When CdZnP4 (P41) is calculated with HSEsol, the conventional cell volume is 504.0 Å³, the number of atoms in the cell is 24 and the volume per atom is 21.00 Å³. We ran GFN1-xTB (tight binding) on TiW2MoS8 (P3m1, No. 156) and found that its conventional cell volume is 204.8 Å³ and its number of formula units Z is 1. When TaNb2Mo5 (I4/mmm, No. 139) is calculated with PET-OMat-S (machine-learned potential), the conventional cell volume is 265.8 Å³ and the number of formula units Z is 2. When KLaNb2O6 (P4/mmm, No. 123) is calculated with MACE-MPA-0 (machine-learned potential), the conventional cell volume (10 atoms) is 134.9 Å³. We ran PBE+U on AgSbTi2O6 (R3, No. 146) and found that its conventional cell volume (hexagonal axes, 30 atoms) is 415.5 Å³. We ran HSE06 on MgZr4Cu (P4/mmm) and found that its conventional cell volume is 128.9 Å³ and its number of atoms in the cell is 6. When NaAlH2 (Cmcm, No. 63) is calculated with r2SCAN, the conventional cell volume (16 atoms) is 247.1 Å³. We ran SCAN+rVV10 on In2SeBr3Cl (Fmm2, No. 42) and found that its conventional cell volume (Z = 4) is 913.5 Å³. When C5H5ClN2 (P21/c) is calculated with r2SCAN+rVV10, the conventional cell volume is 548.6 Å³ and the number of atoms in the cell is 52. When Ta(CN2)N (P-6m2, No. 187) is calculated with r2SCAN+rVV10, the conventional cell volume is 66.75 Å³ and the number of formula units Z is 1. When AgIrCl6 (C2, No. 5) is calculated with r2SCAN+rVV10, the conventional cell volume (Z = 2) is 377.0 Å³. When Cu6Fe2ZrS8 (P-4m2) is calculated with r2SCAN (remark: not the ground state), the conventional cell volume is 305.8 Å³ and the number of formula units Z is 1. We ran r2SCAN on Mn2Pd6Cu (Immm, No. 71) and found that its conventional cell volume is 261.7 Å³ and its number of formula units Z is 2. When Co8Ir (I4/mmm, No. 139) is calculated with r2SCAN, the conventional cell volume (Z = 2) is 204.7 Å³. We ran revTPSS on K4ZnP2 (R-3m, No. 166) and found that its conventional cell volume (hexagonal axes) is 716.8 Å³ and its number of atoms in the cell is 21. We ran r2SCAN+U on Zn2CoF6 (C2/c, No. 15) and found that its conventional cell volume (Z = 4) is 414.0 Å³. We ran PET-OMat-S (machine-learned potential) on Li4MnCo3O8 (C2/m, No. 12) and found that its conventional cell volume is 270.9 Å³, its number of atoms in the cell is 32 and its volume per atom is 8.466 Å³. When Sm6MgGe2S14 (P3, No. 143) is calculated with r2SCAN, the conventional cell volume (Z = 1) is 507.6 Å³ and the volume per atom is 22.07 Å³. We ran MACE-MPA-0 (machine-learned potential) on Zr4AlIn (Amm2, No. 38) and found that its conventional cell volume is 257.0 Å³ and its number of formula units Z is 2. We ran r2SCAN on Zr2NbGe2 (P4/mbm, No. 127) and found that its conventional cell volume (Z = 2) is 185.0 Å³. When La4Ni6Rh2SiGe7 (I-42m) is calculated with SevenNet-0 (machine-learned potential), the conventional cell volume is 702.2 Å³ and the number of formula units Z is 2. We ran PBE on Zr2PdAu3Zn2 (P-4m2, No. 115) and found that its conventional cell volume is 142.6 Å³ and its number of atoms in the cell is 8. We ran r2SCAN on Fe2Pd3Zn (P4/mmm) and found that its conventional cell volume (6 atoms) is 82.81 Å³. When Ag2FeF5 (Immm) is calculated with r2SCAN+U, the conventional cell volume (Z = 2) is 220.0 Å³.